Computed values

HSE06 hybrid DFT run on Cd3Mn3Se4Te2 in P3m1 (remark: not the ground state) finished: maximum atom-resolved spin moment = 4.599 μB
r²SCAN+DMFT at 600 K with a fixed double counting run on Nb6MnPd in Pm-3, double counting: fixed, bands: r2scan, kelvin: 600 finished: minimum of the magnetic-ion character at the VBM and at the CBM (DMFT, 0 if gapless or if the gap is set by a wide band) = 0.00 %
DFT (PBEsol) run on LaSrMgIn in F-43m finished: electronic density of states near the Fermi level (within about 0.2 eV) = 0.699 states/eV per atom, average band velocity magnitude at E_F = 3.026 10⁵ m/s, G_VRH = 21.28 GPa, Hill-averaged Young's modulus = 53.26 GPa, second-order elastic constant C11 = 49.91 GPa, second-order elastic constant C12 = 28.66 GPa
r2SCAN meta-GGA run on SrAu6Ge4 in I-42m finished: Au 5d electron count per atom (filled states) = 9.6, band center ε_5d − E_F of occupied Au states = -5.02 eV, Ge 4s electron count per atom (filled states) = 1.7, band center ε_4s − E_F of occupied Ge states = -8.63 eV, Ge 4p electron count per atom (filled states) = 3.0, band center ε_4p − E_F of occupied Ge states = -3.62 eV
HSE06 hybrid DFT run on Cs3AuGe4 in Pmmn finished: computed minimum direct band gap = 1.45 eV, computed band gap in the presence of spin-orbit coupling = 1.24 eV, computed direct gap E_g,dir with spin-orbit coupling included = 1.35 eV
a learned potential run on a-Si-La-O (cation ratio Si:La = 65:35) finished: density (d) = 3.790 g cm⁻³, total atom concentration = 67.094 atoms/nm³, ⟨CN_cation⟩ = 5.065
r²SCAN + spin-orbit coupling run on Mg3CrTa3N8 in R-3m finished: local orbital moment on Ta for spin quantisation along the a axis = -0.005 μB
DFT (PBEsol) run on CuSn2 in Pnma, (001) face, 17.6 Å thick film finished: vacuum work function = 4.41 eV
r²SCAN+rVV10 run on NaPaBr6 in C2/m finished: Pa 6d electron count per atom (filled states) = 2.6, Pa 5f electron count per atom (filled states) = 1.6, mean energy of the filled protactinium 5f states measured from the valence band edge = -0.94 eV, Br 4p electron count per atom (filled states) = 5.2, mean energy of the filled bromine 4p states measured from the valence band edge = -1.24 eV
r²SCAN+U run on ferberite (FeWO4) in P2/c finished: crystal density = 7.45 g cm⁻³ [experiment: density = 7.647 g/cm³ (monoclinic, X-ray)]
r²SCAN+rVV10 run on CdAlBiTe in R3m finished: formation energy per atom = -0.25 eV per atom
r2SCAN meta-GGA run on La2Pt4CuGa3 in P-4m2 finished: worst-axis resistivity scaling figure of merit ρ_0 × λ = 31.9 ×10⁻¹⁶ Ω m²
r²SCAN+rVV10 run on Fr2RhO3 in Cmcm finished: Rh spin moment magnitude (with SOC) = 0.42 μB
r²SCAN+U run on MnCrAsO6 in P42nm finished: rms vibrational amplitude of manganese along a single axis at T = 298 K = 0.049 angstrom, rms vibrational amplitude of chromium along a single axis at T = 298 K = 0.050 angstrom, rms vibrational amplitude of arsenic along a single axis at T = 298 K = 0.048 angstrom, rms vibrational amplitude of oxygen along a single axis at T = 298 K = 0.065 angstrom
r2SCAN meta-GGA run on Ba3RhPd in P21/m finished: shear modulus G = 7.5 GPa, E-modulus = 20.4 GPa, Poisson's ratio ν = 0.36, crystal density = 6.01 g cm⁻³, bulk modulus of elasticity = 19.0 GPa, universal elastic anisotropy index = 3.0
r2SCAN meta-GGA run on Sc3SiN in P4/mbm finished: interband contribution to ε_2 at 0.5 eV = 21, interband contribution to ε_2 at 0.75 eV = 17, interband contribution to ε_2 at 1 eV = 20, interband contribution to ε_2 at 1.25 eV = 16, interband contribution to ε_2 at 1.5 eV = 12, interband contribution to ε_2 at 2 eV = 10
MS-B86bl run on SnPt3S2Se6 in Pm, ultrathin sheet, 1-layer slab (remark: doubtful) finished: CBM depth below vacuum = 4.38 eV
r2SCAN meta-GGA run on LaCu2Au in Cmcm finished: ε′(633 nm) = -6.1, imaginary dielectric function ε_2(633 nm) = 15
r2SCAN meta-GGA run on GaCrV3Se8 in R3m, calculated at 300 K finished: percentage ratio of third-order to harmonic forces under classical thermal sampling = 18, percentage contribution of four-phonon processes to the scattering of heat-carrying phonons = 2, wave-like tunneling share of κ_L in percent = 2
mBEEF run on LaCuGe in P-6m2 finished: electronic density of states near the Fermi level (within about 0.2 eV) = 0.585 states/eV per atom, average band velocity magnitude at E_F = 2.447 10⁵ m/s
r2SCAN meta-GGA run on SrSc4Cu5 in P4/mmm finished: Sc 3d electron count per atom (filled states) = 2.0, band center ε_3d − E_F of occupied Sc states = -1.85 eV, Cu 3d electron count per atom (filled states) = 9.7, band center ε_3d − E_F of occupied Cu states = -3.26 eV
r2SCAN meta-GGA run on Sc3CoBi in P21/m finished: mean Bader charge on scandium atoms = 1.28 e, mean Bader charge on cobalt atoms = -1.91 e, mean Bader charge on bismuth atoms = -1.94 e
r2SCAN meta-GGA run on Ru2Ag in R32 finished: electronic density of states near the Fermi level (within about 0.2 eV) = 1.432 states/eV per atom, isotropically averaged Drude plasma energy = 2.843 eV, ħω_p,ab = 2.876 eV, ω_p ∥ c = 2.776 eV, product of resistivity and electron mean free path, averaged over directions = 12.86 10⁻¹⁶ Ω m², ρ_0λ within the basal plane = 13.02 10⁻¹⁶ Ω m²
r2SCAN meta-GGA run on Sc2GaP in Cmcm finished: worst-axis resistivity scaling figure of merit ρ_0 × λ = 90.7 ×10⁻¹⁶ Ω m²